| compound | space group | theory | remark | result |
|---|---|---|---|---|
| InAl5As2P4 | P1, triclinic | PBEsol | - | unit cell volume (12 atoms) 263.6 Å³ |
| Nb3Ir | Pm-3n | LDA | - | conventional cell volume 131.4 Å³; number of formula units Z 2 |
| AlW2Si3 | P4mm, tetragonal | PET-OMat-S (machine-learned potential) | - | unit cell volume 84.41 Å³; number of formula units Z 1 |
| CdCa6Sr | P4/mmm, tetragonal | PBEsol | - | unit cell volume 298.0 Å³; number of formula units Z 1 |
| FeLiCs2Cl6 | Fm-3m, cubic | r2SCAN+rVV10 | - | cell volume 1012 Å³; number of atoms in the cell 40 |
| La2CoAgN | P4/mmm | r2SCAN | - | volume of the conventional unit cell 103.4 Å³; number of atoms in the cell 5 |
| Sn4InMg8 | Pm-3m, cubic | r2SCAN | - | cell volume 328.5 Å³; number of atoms in the cell 13 |
| NiCaGeH | P4/nmm, tetragonal | r2SCAN | - | unit-cell volume (Z = 2) 122.5 Å³ |
| Ir5Nb | P2/m, monoclinic | HSE06 | - | unit-cell volume (6 atoms) 86.70 Å³; volume per atom 14.45 Å³ |
| HfSiC2 | P3m1, trigonal | r2SCAN | - | cell volume 52.36 Å³; number of formula units Z 1 |
| ZnPd11Ni4Se2 | P4/mmm, tetragonal | r2SCAN | - | unit-cell volume (Z = 1) 266.9 Å³ |
| HgAu2SiS3Te | Cm, monoclinic | HSE06 | - | unit cell volume (16 atoms) 423.4 Å³; volume per atom 26.46 Å³ |
| barium superoxide | P4_2/mnm, tetragonal | r2SCAN | - | conventional cell volume 167.3 Å³; number of formula units Z 2 |
| Sc10C3O8 | R-3m, rhombohedral | r2SCAN | - | volume of the unit cell (hexagonal axes) 734.0 Å³; number of formula units Z 3; volume per atom 11.65 Å³ |
| Na2W2O7 | Cmce | PBE+D3 | D3 may have made this false | unit cell volume 1293 Å³; number of atoms in the cell 88 |
| Sn3InAl2Ir4 | Pm, monoclinic | r2SCAN | - | cell volume V 181.5 Å³; number of atoms in the cell 10; volume per atom 18.15 Å³ |
| W3SeO12 | C2, monoclinic | MACE-MPA-0 (machine-learned potential) | - | unit cell volume 373.7 Å³; number of formula units Z 2 |
| C11H14N2O3Pt | P-1, triclinic | r2SCAN+rVV10 | - | unit cell volume 579.7 Å³; number of atoms in the cell 62 |
| ZnTaGe2 | P4/mmm, tetragonal | r2SCAN+rVV10 | - | volume of the conventional unit cell 65.25 Å³; number of atoms in the cell 4; volume per atom 16.31 Å³ |
| LiAlH4 | I-4 | r2SCAN | - | unit cell volume (12 atoms) 184.7 Å³ |
| Ga2LiSc2 | P4/mbm, tetragonal | r2SCAN | - | cell volume V 192.3 Å³; number of atoms in the cell 10 |
| NaTlS | P3m1 | N12 | - | cell volume 82.71 Å³; number of atoms in the cell 3; volume per atom 27.57 Å³ |
| Sc2Sb2Se3Te3 | Pm, monoclinic | PBE | - | unit cell volume 311.8 Å³; number of atoms in the cell 10 |
| germanium selenide | Ama2, orthorhombic | r2SCAN+D4 | - | cell volume 194.3 Å³; number of atoms in the cell 8 |
| SnTa2C | P6_3/mmc, hexagonal | r2SCAN | - | cell volume (Z = 2) 125.4 Å³ |
| Tl2I3O9 | P-1, triclinic | r2SCAN | - | conventional cell volume (Z = 2) 492.8 Å³ |
| LaGa2Ge2 | P-3m1 | PET-OMat-S (machine-learned potential) | - | volume of the unit cell (Z = 1) 116.7 Å³; volume per atom 23.35 Å³ |
| magnesium tetraboride | Pnma, orthorhombic | r2SCAN+rVV10 | - | conventional cell volume (20 atoms) 177.2 Å³; volume per atom 8.860 Å³ |
| Al23Ni6La4 | C2/m, monoclinic | r2SCAN | - | conventional cell volume (Z = 2) 1131 Å³ |
| Ga3RhBa | I4mm, tetragonal | r2SCAN | - | volume of the conventional unit cell (Z = 2) 215.6 Å³ |
| Ga6Te3SeS2 | Cm | PET-OMat-S+D3(BJ) (machine-learned potential) | - | unit-cell volume (24 atoms) 641.9 Å³ |
| Rh5Ge3 | R-3m | r2SCAN | - | cell volume (hexagonal axes) 363.4 Å³; number of atoms in the cell 24 |